ReO3-type CaF6Hf by HSE06 (remark: doubtful: two programs disagree under PBEsol) → mean distance from the Hf site to its 6 nearest neighbours 1.991 Å